DFT results

crystal & space group & case & theory & result \\
\hline
Ba1 Cu1 Mg1 Sn2 & I$\bar{4}$m2 & - & r²SCAN & unscreened intraband plasma energy 3.91 eV; minimum unscreened plasma energy over polarizations 3.28 eV; lowest plasmon energy 11.70 eV; solar absorptance at zero transmittance 51 %; visible light transmittance of a 10 nm film 26 %; hyperbolic window width 0.00 eV \\
Al1 Ni1 Ru1 Y2 & Imm2 & - & r²SCAN & magnitude of e²qQ/h at the Al site 13.0 MHz; highest nuclear quadrupole resonance frequency of aluminum 3.71 MHz \\
Na1 P1 Zn1 & P4/nmm & Na$_\text{i}$ & HSE & ε(1+/0) − E$_v$ 1.75 eV; E$_c$ − ε(1+/0) 0.02 eV \\
δ-Y$_2$S$_3$ & P2$_1$/m & - & r2SCAN + spin-orbit coupling & Seebeck coefficient along the most conductive principal axis at 900 K without doping -576 μV/K; thermoelectric power of the undoped crystal along its second-best conducting axis at 900 K 174 μV/K; intrinsic thermopower along the third most conductive direction at 900 K 490 μV/K \\
Ge9 Si5 & R3m & - & HSE & theoretical smallest direct gap 1.295 eV \\
K4TlPu3O12 & Fmmm & - & r²SCAN & energy above the hull (EAH) 41 meV/atom; cohesive energy E$_c$ 4.82 eV per atom; ρ$_{calc}$ 6.45 g/cc; energy of formation including the spin-orbit interaction -2.414 eV per atom \\
LuBiO3 & R3c & - & HSE & electronic dielectric constant 4.71; real part of the refractive index 2.17; birefringence magnitude 0.029; reflectance in the transparent region below the gap 0.136; optical polarizability 10.1 Å³ per formula unit \\
tetragonal SrSnO$_3$ & I4/mcm & at 3 GPa & r²SCAN & electron effective mass m* 0.31 mₑ \\
As2 Ca1 O6 Rb3 & P$\bar{3}$m1 & - & r²SCAN & electric field gradient V$_{zz}$ at Ca 0.23 ×10²¹ V/m²; η$_Q$(Ca) 0.00; magnitude of e²qQ/h at the Ca site 0.230 MHz; highest nuclear quadrupole resonance frequency of calcium 0.049 MHz; electric field gradient V$_{zz}$ at As -14.3 ×10²¹ V/m²; η$_Q$(As) 0.00 \\
Ag1 As3 H2 O9 & P$\bar{1}$ & - & HSE & theoretical energy gap 2.75 eV \\
Al5 Ga2 & C2/c & - & r²SCAN & unscreened intraband plasma energy 10.25 eV; minimum unscreened plasma energy over polarizations 9.85 eV; lowest plasmon energy 15.02 eV; −Re(ε)/Im(ε) at a wavelength of 633 nm 2.5; solar absorptance at zero transmittance 8 %; visible light transmittance of a 10 nm film 7 % \\
Ca2 Ir3 V1 & P6$_3$/mmc & - & r²SCAN & phonon energy at 50% accumulation of the 77 K electrical resistivity 13 meV \\